Q: What does r2SCAN+rVV10 give for La6AsSe2S3 in C2/m, monoclinic?
A: The daylight through a 10 nm film is 76 %, the width of hyperbolic range is 0.00 eV and the mean interband ε2 from 800 to 2500 nm is 11.

Task: estimate the r2SCAN result for GaPbTeO6 in P-31c, trigonal.
Answer: daylight through a 10 nm film 76 %, width of hyperbolic range 0.16 eV and mean interband ε2 from 800 to 2500 nm 0.01

Task: estimate the r2SCAN result for GaY2Se in R-3m, rhombohedral.
Answer: daylight through a 10 nm film 45 %, width of hyperbolic range 0.00 eV and mean interband ε2 from 800 to 2500 nm 19

Q: What does r2SCAN give for ScO in P63/m, hexagonal?
A: The daylight through a 10 nm film is 56 %, the width of hyperbolic range is 0.55 eV and the mean interband ε2 from 800 to 2500 nm is 6.6.

Q: What does r2SCAN+rVV10 give for In3K2Cl8 in C2/m, monoclinic?
A: The daylight through a 10 nm film is 95 %, the width of hyperbolic range is 0.70 eV and the mean interband ε2 from 800 to 2500 nm is 0.00.

Task: estimate the r2SCAN result for Cs2CdF5 in P4/mmm.
Answer: daylight through a 10 nm film 78 %, width of hyperbolic range 0.30 eV and mean interband ε2 from 800 to 2500 nm 0.50

Task: estimate the r2SCAN result for BaSi2 in P6/mmm, hexagonal.
Answer: daylight through a 10 nm film 63 %, width of hyperbolic range 0.09 eV and mean interband ε2 from 800 to 2500 nm 24

Q: What does r2SCAN+rVV10 give for Y3LaSe4 in P63/mmc, hexagonal?
A: The daylight through a 10 nm film is 75 %, the width of hyperbolic range is 0.00 eV and the mean interband ε2 from 800 to 2500 nm is 23.